Calculated properties

Task: estimate the PBEsol result for Sc₄CdPb (#187).
Answer: cell volume V (Z = 1) 134.5 Å³

Task: estimate the r2SCAN result for La₃TbO₆ (#148).
Answer: conventional cell volume (hexagonal axes, Z = 6) 1056 Å³

Q: What does PET-OMat-S (machine-learned potential) give for Ti₂Pd₂NiCuZn₂ (#115)?
A: The unit-cell volume is 113.6 Å³ and the number of atoms in the cell is 8.

Q: What does LDA give for B2 MnRh?
A: The cell volume V is 25.92 Å³ and the number of atoms in the cell is 2.

Q: What does LDA give for PbAl₂ZrO₆ (#123)?
A: The unit-cell volume (Z = 1) is 98.84 Å³ and the volume per atom is 9.884 Å³.

Q: What does OFR2 give for HfTa₃C₄ (#221)?
A: The cell volume (Z = 1) is 90.77 Å³.

Task: estimate the r2SCAN result for Sn₉Pb₃O₁₆ (#21).
Answer: unit cell volume (Z = 2) 987.2 Å³

Task: estimate the HSE06 result for YMoN₃ (#63).
Answer: unit cell volume (20 atoms) 268.2 Å³

Task: estimate the PET-OMAD-S (machine-learned potential) result for Sc₃In₂AlN₆ (#156).
Answer: unit cell volume 133.7 Å³ and number of formula units Z 1

Q: What does r2SCAN give for BaSrBeO₃ (#14)?
A: The conventional cell volume (24 atoms) is 372.5 Å³.

Task: estimate the r2SCAN result for LiBe₂GaTe₄ (#121).
Answer: unit cell volume (Z = 2) 412.8 Å³

Task: estimate the r2SCAN result for rocksalt HoTe.
Answer: conventional cell volume 228.3 Å³ and number of formula units Z 4

Task: estimate the rVV10 result for AgBO₂ (#15).
Answer: volume of the unit cell 200.3 Å³ and number of formula units Z 4

Task: estimate the PET-OMat-S (machine-learned potential) result for ThSi (#194).
Answer: cell volume 133.7 Å³ and number of atoms in the cell 4

Task: estimate the r2SCAN result for GeSi₃O₈ (#71).
Answer: unit cell volume 196.3 Å³ and number of formula units Z 2

Q: What does r2SCAN give for YPtAu₄ (#216)?
A: The cell volume V (Z = 4) is 455.4 Å³.

Q: What does r2SCAN give for Sc₆Nb₂C₇ (#225)?
A: The cell volume is 774.6 Å³, the number of formula units Z is 4 and the volume per atom is 12.91 Å³.

Task: estimate the r2SCAN+U result for LiCrSiO₄ (#63).
Answer: unit cell volume 264.6 Å³, number of atoms in the cell 28 and volume per atom 9.450 Å³

Task: estimate the r2SCAN+rVV10 result for FeBrCl2 (Pnnm).
Answer: volume of the unit cell (16 atoms) 361.6 Å³

Task: estimate the PET-OMAD-S (machine-learned potential) result for delafossite AgAlO₂ (#166).
Answer: cell volume V (hexagonal axes) 131.6 Å³ and number of formula units Z 3

Task: estimate the PBEsol result for Pb₅SSe₂Te₂ (#160).
Answer: cell volume V (hexagonal axes, 60 atoms) 1783 Å³

Task: estimate the PET-OMat-S (machine-learned potential) result for Ba₄Ir₂Pt₂C₃N (#69).
Answer: unit-cell volume 1071 Å³ and number of formula units Z 4

Q: What does r2SCAN give for Rh₂Ir₂Cu (#166)?
A: The volume of the conventional unit cell (hexagonal axes) is 203.6 Å³ and the number of atoms in the cell is 15.

Q: What does PBEsol give for SrAuZnAs₂ (#119)?
A: The unit-cell volume is 211.0 Å³, the number of formula units Z is 2 and the volume per atom is 21.10 Å³.